DFT results

With GGA-PBEsol, we obtain for Hf₃TiTa₄Cr₄ (P2/m) a formation energy of 0.17 eV per atom.

With r²SCAN+rVV10, we obtain for P42/mnm TaO2(100) on Pnnm FeP2(001) (remark: this method failed a lab check: work of separation) a work of separation of 2.03 J/m².

Calculations on MgMn₂S₄ (Imma) with r²SCAN yield an energy above hull of 42 meV/atom, a cohesive energy of 3.95 eV/atom and a density of 3.30 g/cm³.

Calculations on Sr₂P₃ (P2₁/c) with r²SCAN with spin–orbit coupling yield a r2SCAN gap with the coupling of 1.30 eV.